DFT results

Crystal	Space group	Method	Remark	Result
NiPd2	P4/mmm	r2SCAN	-	volume of the unit cell 81.72 Å³; number of formula units Z 2
Cs2KRbPt2C4	Cm	PET-OMat-S (machine-learned potential)	-	volume of the unit cell 562.8 Å³; number of formula units Z 2; volume per atom 28.14 Å³
ZrW<sub>2</sub>MoN<sub>2</sub>	P4mm, no. 99	PBEsol	-	volume of the unit cell 75.93 Å³; number of atoms in the cell 6; volume per atom 12.65 Å³
Si	Ia-3, no. 206	PBEsol	-	volume of the unit cell (16 atoms) 288.0 Å³
Sc<sub>3</sub>S<sub>2</sub>	R-3c, no. 167	r2SCAN+D3(BJ)	-	volume of the unit cell (hexagonal axes) 586.9 Å³; number of formula units Z 6
Zr3Ti3Sn2Ge	P-62m	r2SCAN	-	volume of the unit cell (9 atoms) 179.6 Å³
Al<sub>2</sub>GeTe	I-42d, no. 122	optPBE-vdW	-	volume of the unit cell (Z = 4) 443.3 Å³
CuCN<sub>2</sub>	Cmcm, no. 63	r2SCAN+rVV10	-	volume of the unit cell 169.1 Å³; number of formula units Z 4; volume per atom 10.57 Å³
delta-YH<sub>2</sub>	-	HSE06	-	volume of the unit cell 139.8 Å³; number of atoms in the cell 12
smithsonite (ZnCO<sub>3</sub>)	R-3c, no. 167	r2SCAN	-	volume of the unit cell (hexagonal axes) 280.2 Å³; number of atoms in the cell 30; volume per atom 9.339 Å³
δ-WC	-	LDA	-	volume of the unit cell 20.32 Å³; number of atoms in the cell 2
CsRb<sub>2</sub>I<sub>3</sub>	P-3m1, no. 164	LDA	-	volume of the unit cell (Z = 1) 243.3 Å³
C<sub>8</sub>H<sub>14</sub>O<sub>4</sub>	P1, no. 1	r2SCAN+rVV10	-	volume of the unit cell (Z = 1) 206.4 Å³
Bi<sub>2</sub>WTe<sub>5</sub>	P-1, no. 2	r2SCAN+rVV10	-	volume of the unit cell (80 atoms) 2542 Å³
MgCr(CO<sub>3</sub>)<sub>2</sub>	P-1, no. 2	r2SCAN+U+rVV10	-	volume of the unit cell (10 atoms) 96.20 Å³
TlMnF3	Pm-3m	HSE06	-	volume of the unit cell (Z = 1) 77.90 Å³
TaC	Immm, no. 71	PET-MAD-S 1.6 (machine-learned potential)	-	volume of the unit cell 44.40 Å³; number of atoms in the cell 4
C<sub>11</sub>H<sub>17</sub>N<sub>5</sub>O	P-1, no. 2	r2SCAN+rVV10	-	volume of the unit cell (Z = 2) 552.2 Å³
CuAu-ordered CuAlS<sub>2</sub>	-	SevenNet-l3i5 (machine-learned potential)	-	volume of the unit cell 74.81 Å³; number of formula units Z 1
Hf<sub>4</sub>RhIn	P4/mmm, no. 123	r2SCAN	-	volume of the unit cell 122.3 Å³; number of atoms in the cell 6
cuprite (Cu<sub>2</sub>O)	-	PBE	-	volume of the unit cell 80.71 Å³; number of formula units Z 2; volume per atom 13.45 Å³
ZrTa<sub>2</sub>Zn	Pmma, no. 51	r2SCAN	-	volume of the unit cell (8 atoms) 146.2 Å³
PrUN<sub>2</sub>	R-3m, no. 166	r2SCAN	-	volume of the unit cell (hexagonal axes, 12 atoms) 192.0 Å³; volume per atom 16.00 Å³
L12 CrNi<sub>3</sub>	-	HSE06	doubtful: the cell isn't fully relaxed	volume of the unit cell (Z = 1) 46.06 Å³; volume per atom 11.52 Å³